Calculated properties

Crystal; Symmetry; Theory; Result
Rb6I5Br; C2/m; r2SCAN+rVV10; "conduction-band density-of-states effective mass 0.35 m_e; conduction-band effective DOS at 300 K 5.1e+18 per cm³; gap to the next-higher conduction band 1.45 eV; hole effective mass m_h* 3.0 m_e; hole DOS effective mass 5.3 m_e; effective DOS N_v (T = 300 K) 3e+20 per cm³"
C18H16N2; P-1; r2SCAN+rVV10; "conduction-band density-of-states effective mass 3.2 m_e; conduction-band effective DOS at 300 K 1.4e+20 per cm³; gap to the next-higher conduction band 0.16 eV; hole effective mass m_h* 4.7 m_e; hole DOS effective mass 6.4 m_e; effective DOS N_v (T = 300 K) 4e+20 per cm³"
LiTl2CoF6; Immm; r2SCAN+U; "conduction-band density-of-states effective mass 16 m_e; conduction-band effective DOS at 300 K 1.6e+21 per cm³; energy distance to the next-lowest conduction band with the same spin orientation 0.16 eV; hole effective mass m_h* 2.1 m_e; hole DOS effective mass 2.4 m_e; effective DOS N_v (T = 300 K) 9.6e+19 per cm³"
CsLiHfSe3; Cmcm; r2SCAN+rVV10; "conduction-band density-of-states effective mass 1.8 m_e; conduction-band effective DOS at 300 K 6.1e+19 per cm³; gap to the next-higher conduction band 0.09 eV; hole effective mass m_h* 0.46 m_e; hole DOS effective mass 0.78 m_e; effective DOS N_v (T = 300 K) 1.7e+19 per cm³"
potassium hexachlorocadmate; R-3c; r2SCAN+rVV10; "conduction-band density-of-states effective mass 0.52 m_e; conduction-band effective DOS at 300 K 9.4e+18 per cm³; gap to the next-higher conduction band 0.71 eV; hole effective mass m_h* 5.2 m_e; hole DOS effective mass 8.9 m_e; effective DOS N_v (T = 300 K) 6.7e+20 per cm³"
NiV2O6; C2/m; r2SCAN+U; "conduction-band density-of-states effective mass 11 m_e; conduction-band effective DOS at 300 K 9.1e+20 per cm³; energy distance to the next-lowest conduction band with the same spin orientation 0.00 eV; hole effective mass m_h* 3.8 m_e; hole DOS effective mass 6.6 m_e; effective DOS N_v (T = 300 K) 4.3e+20 per cm³"
C6H12O2; P-1; r2SCAN+rVV10; "conduction-band density-of-states effective mass 9.2 m_e; conduction-band effective DOS at 300 K 7e+20 per cm³; gap to the next-higher conduction band 0.08 eV; hole effective mass m_h* 32 m_e; hole DOS effective mass 18 m_e; effective DOS N_v (T = 300 K) 1.9e+21 per cm³"
K5TlF8; I-4; r2SCAN; "conduction-band density-of-states effective mass 1.1 m_e; conduction-band effective DOS at 300 K 3e+19 per cm³; gap to the next-higher conduction band 4.76 eV; hole effective mass m_h* 13 m_e; hole DOS effective mass 31 m_e; effective DOS N_v (T = 300 K) 4.2e+21 per cm³"